Calculated properties

At the DFT (r2SCAN) level, a neutral P vacancy in Be2Sn2As3P in C2 (P-rich) shows a defect formation enthalpy ΔH_f of 2.3 eV.

At the DFT (r2SCAN) level, Y₇Sc in Fm3̄m, cubic shows a volume dependence of the magnetic moment, ∂ln m/∂ln V of 0.98 and a bulk modulus −V(∂P/∂V) of 38.3 GPa.

According to DFT (r2SCAN), Ba₂(BO₃)Br in P3̄m1, trigonal has a computed band gap of 4.0 eV.

According to DFT (r2SCAN), V₂In in I4/mmm, tetragonal (-1.5% uniaxial strain along [001]) has an average lateral strain of 0.393 %.

At the DFT (r2SCAN) level, La₄InGa₃ in R3̄m, rhombohedral shows an imaginary part of the interband dielectric function at 3 eV of 10 and an imaginary part of the interband dielectric function at 5 eV of 6.8.

At the DFT (r2SCAN) level, La₂Au₄InSn₃ in P4̄m2, tetragonal shows a heat of formation of -0.7 eV/atom.

At the DFT (r2SCAN) level, Li₈Sb₂Se in Immm, orthorhombic shows a minimum Li–Se interatomic distance of 2.54 Å, a minimum Li–Li interatomic distance of 2.67 Å and a minimum Li–Sb interatomic distance of 2.81 Å.

At the DFT (r2SCAN) level, MgZnO₂ in P4̄m2, tetragonal (at 10 GPa) shows a volume per atom of 11 Å³ per atom.

According to r²SCAN+U, CsFeOsO₆ in P312, trigonal has an occupation n_5p per Cs atom of 6.0, a centroid of the occupied Cs 5p PDOS (E_VBM = 0) of -6.14 eV, an occupation n_3d per Fe atom of 5.6, a centroid of the occupied Fe 3d PDOS (E_VBM = 0) of -5.58 eV, an occupation n_5d per Os atom of 4.6 and a centroid of the occupied Os 5d PDOS (E_VBM = 0) of -6.07 eV.

At the r²SCAN with HSE06 band edges level, a vacancy on the magnesium sublattice in Cu₂MgSiS₄ in I4̄2m, tetragonal shows an unpaired electron number in the q = -1 state of 1 and an unpaired electron number in the q = -2 state of 0.00.

At the DFT (r2SCAN) level, SrFeRhP2 in I-4m2 shows an average Bader volume of Sr of 18.6 Å3, an average Bader volume of Fe of 11.9 Å3, an average Bader volume of Rh of 17.7 Å3 and an average Bader volume of P of 21.2 Å3.

According to PBEsol+DMFT, CuAl2-type Ta₂Ni has a max. long-lived d moment (PM state) of 0.015 Bohr magnetons, a largest instantaneous d-electron local moment of 1.083 Bohr magnetons and a m*/m_band of 1.052.

According to DFT (PBEsol), LiLa2NbO6 in P21/c (-0.5% biaxial strain in the (001) plane) has a static relative permittivity of 33.

According to dielectric-dependent PBE0, amorphous Si0.8Hf0.2O1.22N0.52 on GaN (remark: a learned potential made the glass) has a computed band-gap energy of the gate insulator of 6.376 eV.

According to DFT (r2SCAN), Y₂Cu₇ in R3̄m, rhombohedral has a bulk resistivity times mean free path along the axis where the product is largest of 15.5 ×10⁻¹⁶ Ω m².

According to PET-OMat-S (machine-learned potential), Ga2AlPSb2 in I-4m2 (remark: without LO-TO splitting) has an ω_max(Γ) of 253 cm^-1.